Computed values

triclinic HgSc₂SeTe₃ (P1) by PBEsol => Debye temperature derived from elastic moduli 115.8 K
rhombohedral SrAuNiZn (R3m) by PBEsol => Debye temperature derived from elastic moduli 187.9 K